First-principles data

At the DFT-r2SCAN level, CaZr$_2$SO$_8$ (#65) shows a lowest zone-centre optic mode frequency (negative when imaginary) of 39.05 cm^-1.

According to GFN1-xTB (tight binding), titanium niobium carbide (Ti$_7$NbC$_4$) (#160) has a lowest zone-centre optic mode frequency (negative when imaginary) of 165.7 cm^-1.

At the SevenNet-l3i5 (machine-learned potential) level, calcium silver gold arsenide (Ca$_4$Ag$_3$AuAs$_4$) (#44) (on the lattice of Ca4Ag3AuP4) shows a lowest zone-centre optic mode frequency (negative when imaginary) of -69.53 cm^-1.

At the PET-OMat-S (machine-learned potential) level, IrNiCu2 (Pmm2) shows a lowest zone-centre optic mode frequency (negative when imaginary) of 103.3 cm^-1.

According to GFN1-xTB (tight binding), Pb3SnSe4 (R-3m) (-1% biaxial strain in the (0001) plane) has a lowest zone-centre optic mode frequency (negative when imaginary) of 23.40 cm^-1.

At the DFT-r2SCAN level, the Nb-Ni-Co compound NbNiCo$_4$ (#216) (remark: doubtful) shows a lowest zone-centre optic mode frequency (negative when imaginary) of 98.12 cm^-1.

According to DFT-r2SCAN, BeZn3Se4 (Pm) (+0.8% biaxial strain in the (010) plane) has a lowest zone-centre optic mode frequency (negative when imaginary) of 58.78 cm^-1, a mean electronic dielectric constant ε$_∞$ of 6.115 and a directionally averaged long-wavelength refractive index of 2.473.

At the PET-MAD-S 1.6 (machine-learned potential) level, cadmium copper silicide (CdCu$_6$Si) (#187) shows a lowest zone-centre optic mode frequency (negative when imaginary) of 54.55 cm^-1.

At the MACE-MPA-0 (machine-learned potential) level, PdCuGa2 (P4/mmm) shows a lowest zone-centre optic mode frequency (negative when imaginary) of 63.04 cm^-1.

At the DFT-HSE06 level, K$_5$AuO$_2$Te (#123) shows a lowest zone-centre optic mode frequency (negative when imaginary) of 60.41 cm^-1.

At the DFT-PBEsol level, the Hf-Nb-Cr compound HfNbCr$_4$ (#216) shows a lowest zone-centre optic mode frequency (negative when imaginary) of 173.5 cm^-1.

According to DFT-PBEsol, Mg$_4$SnSe$_2$Te$_3$ (#160) (+1% biaxial strain in the (0001) plane) has a lowest zone-centre optic mode frequency (negative when imaginary) of 46.02 cm^-1.

At the DFT-PBEsol level, hafnium nickel germanide (Hf$_6$NiGe$_2$) (#189) shows a lowest zone-centre optic mode frequency (negative when imaginary) of 98.75 cm^-1.

At the SevenNet-0 (machine-learned potential) level, Ru3Ga (Pm-3m) shows a lowest zone-centre optic mode frequency (negative when imaginary) of -30.58 cm^-1.

At the PET-OMat-S (machine-learned potential) level, IrPt2Pd (P4/mmm) (on the lattice of CoPt2Pd) shows a lowest zone-centre optic mode frequency (negative when imaginary) of 95.40 cm^-1.

At the PET-OMat-S (machine-learned potential) level, IrCu2Al3 (Cmmm) shows a lowest zone-centre optic mode frequency (negative when imaginary) of 32.27 cm^-1.